First-principles data

an estimate of Ce³⁺'s light (r2SCAN+U ΔSCF and a learned potential's force constants, scaled to measurement) run on tetragonal yttrium oxybromide (P4/nmm) finished: est. Ce(III) 5d-to-4f transition energy in emission = 3.26 eV
hybrid DFT (HSE06) run on (001) orthorhombic NbSr2Li3N4 surface (Pnnm), outermost layer Li2SrN2, subsurface Li2Sr2Nb2N4, from the bulk band edges finished: surface ionization potential (IP) = 3.39 eV
DFT (r2SCAN) run on hexagonal InCuZr (P6_3mc) finished: per-atom electron population of the occupied In(5p) states = 2.7, band center ε_5p − E_F of occupied In states = -2.29 eV
r2SCAN+rVV10 run on Ag3TeS4 (I-42m) finished: mean atoms-in-molecules (AIM) charge on Ag = 0.45 e, mean atoms-in-molecules (AIM) charge on Te = 1.20 e, mean atoms-in-molecules (AIM) charge on S = -0.64 e
hybrid DFT (HSE06) run on diamond-cubic carbon (Fd-3m), cobalt hopping between interstitial positions, q=0, unpaired electrons: 1 finished: 3D migration energy barrier E_m = 0.52 eV
r2SCAN+rVV10 run on monoclinic Ga3AsSe3 (Cm), temperature: 600 K finished: frequency at 50% cumulative lattice thermal conductivity for 100 nm grains = 56 cm-1, frequency at 90% cumulative lattice thermal conductivity for 100 nm grains = 102 cm-1
DFT (r2SCAN) run on triclinic AgCu4Pd4 (P-1) finished: absorption cross section per particle volume (C_abs/V) for a small sphere immersed in water, 400 to 700 nm = 20 μm²/μm³, absorption cross section per particle volume (C_abs/V) for a small sphere immersed in water, 700 to 1350 nm = 4.6 μm²/μm³
DFT (PBEsol) run on tetragonal SnMnNa2Se4 (I-4) finished: electron effective mass m* = 0.56 mₑ
r2SCAN+rVV10 run on monoclinic Sr4Te3I2 (C2/m) finished: convex hull distance ΔE_hull = 50 meV atom⁻¹, cohesive energy E_c = 3.98 eV atom⁻¹, density = 4.42 g/cc, ΔH_f (incl. SOC) = -1.946 eV atom⁻¹
DFT (r2SCAN) run on orthorhombic NiCu2Se2 (Ibam) finished: unsigned quadrupole coupling constant (QCC) of Ni = 1.43 MHz, max. NQR freq. (Ni) = 0.724 MHz, V_zz at the Se nucleus = -7.00 ×10²¹ V/m², (V_xx − V_yy)/V_zz at the Se site = 0.42
vdW-DF-cx run on 1T-TiS2 (P-3m1) (remark: without LO-TO splitting) finished: top zone-centre optical mode = 377 cm-1
hybrid DFT (HSE06) run on triclinic VSn2RbF8 (P-1) finished: calculated smallest direct gap = 3.32 eV, calculated fundamental gap including spin–orbit effects = 3.26 eV
SevenNet-l3i5 (machine-learned potential) run on rhombohedral ZnCuSrBa (R3m) finished: lowest zone-center optical phonon frequency (negative if imaginary) = 51.63 cm-1
r2SCAN+rVV10 run on a-Sb–Te–Se (20 at.% Sb, 66 at.% Te and 14 at.% Se) (remark: a learned potential made the glass; this method failed its lab check; its conductivities tend to be low) finished: harmonic (Allen-Feldman) thermal conductivity at 600 K = 0.153 W m-1 K-1
DFT (r2SCAN) run on rhombohedral AlPdMgBa (R3m) finished: V_zz at the Al nucleus = 3.55 ×10²¹ V/m², (V_xx − V_yy)/V_zz at the Al site = 0.00, unsigned quadrupole coupling constant (QCC) of Al = 12.6 MHz, max. NQR freq. (Al) = 3.77 MHz
DFT (r2SCAN) run on orthorhombic Al3AgSc2 (Fmmm) finished: volume magnetization μ_0M = 0.031 T, spin polarization P at the Fermi energy = -5 %